TlSe-type TlInS₂ by r2SCAN+rVV10 -> unit cell volume 404.8 Å³, number of atoms in the cell 16
cubic cesium thallium copper fluoride Cs₂TlCuF₆ (Fm3̄m, no. 225) by r2SCAN -> unit cell volume 734.8 Å³, number of formula units Z 4